Simulation summary

* WOF3 (space group Cmcm, no. 63): r2SCAN+rVV10 (remark: doubtful: two programs disagree under rVV10) lattice constant a 8.129 Å
* BN (space group P-6m2): r2SCAN+rVV10 lattice constant a 2.502 Å, lattice constant c 6.450 Å, density 2.357 g/cm³, mean distance to the nearest neighbour 1.445 Å, shortest distance from N to its first shell of neighbours 1.445 Å, longest distance from N to its first shell of neighbours 1.445 Å; vs experiment: a = 2.504, c = 6.674 Å (α-BN, graphite type); BN (phase not stated): density 2.2 g/cm³ (293 K)
* ordered Mg0.5Zn0.5O (space group Cmmm, no. 65), 3 GPa: r²SCAN lattice constant a 7.687 Å, lattice constant b 7.694 Å, lattice constant c 3.264 Å, density 4.186 g/cm³, mean distance to the nearest neighbour 1.932 Å, shortest distance from Zn to its first shell of neighbours 1.942 Å
* calcium selenite (space group P21/c, no. 14), (010) plane strained biaxially by +0.75%: r²SCAN lattice constant a 6.449 Å, lattice constant b 6.787 Å, lattice constant c 8.253 Å, density 3.853 g/cm³, mean distance to the nearest neighbour 1.839 Å, shortest distance from O to its first shell of neighbours 1.700 Å